DFT results

* tetragonal ScNdGe in I4/mmm, #139: r2SCAN D_calc 5.83 g/cc, E_hull (compound itself excluded from the hull) -46 meV per atom, electronic density of states at the Fermi level N(EF) 0.49 per eV per atom